Simulation summary

| crystal | space group | method | remark | bulk over shear modulus | longitudinal sound speed [km/s] | transverse sound speed [km/s] | mean sound speed [km/s] | Debye temperature [K] | minimum lattice thermal conductivity [W/(m K)] | lab value |
|---|---|---|---|---|---|---|---|---|---|---|
| tetragonal YPt₅Si | P4/mmm, No. 123 | r²SCAN | metallic, and in good metals electrons carry most of the heat | 2.65 | 4.40 | 2.20 | 2.47 | 289 | 0.76 | - |
| C14H26N2O12Zn | P-1 | r²SCAN+rVV10 | - | 2.71 | 4.35 | 2.16 | 2.43 | 352 | 1.1 | - |
| Hf2PtCu | P21/m | r²SCAN | metallic, and in good metals electrons carry most of the heat | 2.95 | 4.07 | 1.96 | 2.21 | 252 | 0.65 | - |
| tetragonal Ho₃Al₂ | P4₂/mnm, No. 136 | r²SCAN | metallic, and in good metals electrons carry most of the heat | 1.55 | 4.07 | 2.40 | 2.66 | 270 | 0.57 | - |
| rhombohedral Sc₄Ni₂IrCu | R3̄m, No. 166 | r²SCAN | metallic, and in good metals electrons carry most of the heat | 2.18 | 5.28 | 2.82 | 3.15 | 370 | 0.95 | - |
| hexagonal ZnO | P6₃mc, No. 186 | r²SCAN | - | 3.61 | 5.99 | 2.70 | 3.04 | 398 | 1.2 | ZnO (wurtzite, P63mc): Debye temperature = 416 K (extrapolated to 0 K); ZnO (zincite, P63mc): longitudinal speed of sound = 6.4 km/s, transverse speed of sound = 2.803 km/s (polycrystal, 298 K, 99% dense, ultrasonic interferometry) |
| cubic BaCoGa₃ | Pm3̄m, No. 221 | r²SCAN | metallic, and in good metals electrons carry most of the heat | 1.45 | 4.53 | 2.71 | 3.00 | 327 | 0.74 | - |
| rhombohedral Ba₃In₄O₉ | R32, No. 155 | r²SCAN | - | 2.52 | 5.20 | 2.65 | 2.97 | 355 | 0.94 | - |